First-principles data

r2SCAN+rVV10 predicts that Cs2FeCl5 [P4/mmm] has a volume of the unit cell of 257.8 Å³, a number of atoms in the cell of 8 and a volume per atom of 32.23 Å³.